compound  space group  functional  result
SrLaAuSe$_{3}$  P2$_{1}$/m  r2SCAN + spin-orbit coupling  valence spin splitting 0.00 meV; valence spin splitting coefficient α 0.00 eV Å; conduction spin splitting 0.00 meV; conduction spin splitting coefficient α 0.00 eV Å
Ca$_{3}$PbTi$_{4}$O$_{12}$  Pm  r2SCAN + spin-orbit coupling  valence spin splitting 0.00 meV; valence spin splitting coefficient α 0.06 eV Å; conduction spin splitting 0.00 meV
KBa2Al2F11  I4/mmm  r2SCAN + spin-orbit coupling  valence spin splitting 0.00 meV; valence spin splitting coefficient α 0.00 eV Å; conduction spin splitting 0.00 meV; conduction spin splitting coefficient α 0.00 eV Å
TaPNCl7  P21/c  r2SCAN + spin-orbit coupling  valence spin splitting 0.00 meV; valence spin splitting coefficient α 0.00 eV Å; conduction spin splitting 0.00 meV; conduction spin splitting coefficient α 0.00 eV Å
CdZn$_{3}$Al$_{8}$S$_{16}$  R3m  r2SCAN + spin-orbit coupling  valence spin splitting 0.00 meV; conduction spin splitting 0.00 meV
K2Th(BO3)2  R-3m  r2SCAN + spin-orbit coupling  valence spin splitting 0.00 meV; valence spin splitting coefficient α 0.00 eV Å; conduction spin splitting 0.00 meV; conduction spin splitting coefficient α 0.00 eV Å
ScGaAl$_{2}$O$_{6}$  C2/c  r2SCAN + spin-orbit coupling  valence spin splitting 0.00 meV; valence spin splitting coefficient α 0.00 eV Å; conduction spin splitting 0.00 meV; conduction spin splitting coefficient α 0.00 eV Å
GePS  Pnna  r2SCAN + spin-orbit coupling  valence spin splitting 0.00 meV; valence spin splitting coefficient α 0.00 eV Å; conduction spin splitting 0.00 meV; conduction spin splitting coefficient α 0.00 eV Å
CaAgF$_{3}$  Cmmm  r2SCAN + spin-orbit coupling  valence spin splitting 0.00 meV; valence spin splitting coefficient α 0.00 eV Å; conduction spin splitting 0.00 meV; conduction spin splitting coefficient α 0.00 eV Å
Rb$_{3}$SbSe$_{3}$  P2$_{1}$3  r2SCAN + spin-orbit coupling  valence spin splitting 19 meV; valence spin splitting coefficient α 0.23 eV Å; conduction spin splitting 10 meV; conduction spin splitting coefficient α 0.13 eV Å
NH4VO3  Pbcm  r2SCAN + spin-orbit coupling  valence spin splitting 0.00 meV; valence spin splitting coefficient α 0.00 eV Å; conduction spin splitting 0.00 meV; conduction spin splitting coefficient α 0.00 eV Å
K$_{2}$Pb$_{3}$(CO$_{3}$)$_{3}$F$_{2}$  P6$_{3}$/mmc  r2SCAN + spin-orbit coupling  valence spin splitting 0.00 meV; valence spin splitting coefficient α 0.00 eV Å; conduction spin splitting 0.00 meV; conduction spin splitting coefficient α 0.00 eV Å
Ba$_{3}$TeO$_{4}$Br$_{2}$  Amm2  r2SCAN + spin-orbit coupling  valence spin splitting 12 meV; conduction spin splitting 60 meV; conduction spin splitting coefficient α 0.24 eV Å
SrAg$_{2}$SiSe$_{2}$S$_{2}$  C2  r2SCAN + spin-orbit coupling  valence spin splitting 0.00 meV; conduction spin splitting 0.00 meV; conduction spin splitting coefficient α 0.07 eV Å
Na$_{3}$AsO$_{3}$S  R3c  r2SCAN + spin-orbit coupling  valence spin splitting 0.00 meV; conduction spin splitting 0.00 meV
SrMg$_{2}$S$_{3}$  P$\bar{3}$m1  r2SCAN + spin-orbit coupling  valence spin splitting 0.00 meV; valence spin splitting coefficient α 0.00 eV Å; conduction spin splitting 0.00 meV; conduction spin splitting coefficient α 0.00 eV Å
KPSe₂S  Immm  r2SCAN + spin-orbit coupling  valence spin splitting 0.00 meV; valence spin splitting coefficient α 0.00 eV Å; conduction spin splitting 0.00 meV; conduction spin splitting coefficient α 0.00 eV Å
Sr3In2As4  C2/c  r2SCAN + spin-orbit coupling  valence spin splitting 0.00 meV; valence spin splitting coefficient α 0.00 eV Å; conduction spin splitting 0.00 meV; conduction spin splitting coefficient α 0.00 eV Å
SiO$_{2}$  I$\bar{4}$2d  r2SCAN + spin-orbit coupling  valence spin splitting 0.00 meV; conduction spin splitting 0.00 meV
FrYCdS$_{3}$  Cmcm  r2SCAN + spin-orbit coupling  valence spin splitting 0.00 meV; valence spin splitting coefficient α 0.00 eV Å; conduction spin splitting 0.00 meV; conduction spin splitting coefficient α 0.00 eV Å
C7H7ClN2  Cc  r2SCAN + spin-orbit coupling  valence spin splitting 11 meV; conduction spin splitting 0.00 meV
K$_{2}$CdSnCl$_{6}$  R3  r2SCAN + spin-orbit coupling  valence spin splitting 0.00 meV; conduction spin splitting 0.00 meV
C22H16Cd3N30S6  P-1  r2SCAN + spin-orbit coupling  valence spin splitting 0.00 meV; valence spin splitting coefficient α 0.00 eV Å; conduction spin splitting 0.00 meV; conduction spin splitting coefficient α 0.00 eV Å
NaPbScF$_{6}$  P$\bar{3}$1c  r2SCAN + spin-orbit coupling  valence spin splitting 0.00 meV; valence spin splitting coefficient α 0.00 eV Å; conduction spin splitting 0.00 meV; conduction spin splitting coefficient α 0.00 eV Å
SrCuScTe3  Cmcm  r2SCAN + spin-orbit coupling  valence spin splitting 0.00 meV; valence spin splitting coefficient α 0.00 eV Å; conduction spin splitting 0.00 meV; conduction spin splitting coefficient α 0.00 eV Å
BaAsSe$_{2}$  C2  r2SCAN + spin-orbit coupling  valence spin splitting 9 meV; valence spin splitting coefficient α 0.14 eV Å; conduction spin splitting 0.00 meV; conduction spin splitting coefficient α 0.11 eV Å
C$_{10}$H$_{7}$Br$_{3}$N$_{2}$O  P$\bar{1}$  r2SCAN + spin-orbit coupling  valence spin splitting 0.00 meV; valence spin splitting coefficient α 0.00 eV Å; conduction spin splitting 0.00 meV; conduction spin splitting coefficient α 0.00 eV Å
Cu$_{2}$HfTe$_{3}$  C2/m  r2SCAN + spin-orbit coupling  valence spin splitting 0.00 meV; valence spin splitting coefficient α 0.00 eV Å; conduction spin splitting 0.00 meV; conduction spin splitting coefficient α 0.00 eV Å
LiVF6  C2/m  r2SCAN + spin-orbit coupling  valence spin splitting 0.00 meV; valence spin splitting coefficient α 0.00 eV Å; conduction spin splitting 0.00 meV; conduction spin splitting coefficient α 0.00 eV Å
RbNaSnO$_{3}$  C2/c  r2SCAN + spin-orbit coupling  valence spin splitting 0.00 meV; valence spin splitting coefficient α 0.00 eV Å; conduction spin splitting 0.00 meV; conduction spin splitting coefficient α 0.00 eV Å
Cs4PbMg3F12  R-3m  r2SCAN + spin-orbit coupling  valence spin splitting 0.00 meV; valence spin splitting coefficient α 0.00 eV Å; conduction spin splitting 0.00 meV; conduction spin splitting coefficient α 0.00 eV Å
C$_{20}$H$_{16}$N$_{6}$O$_{8}$S$_{2}$  P$\bar{1}$  r2SCAN + spin-orbit coupling  valence spin splitting 0.00 meV; valence spin splitting coefficient α 0.00 eV Å; conduction spin splitting 0.00 meV; conduction spin splitting coefficient α 0.00 eV Å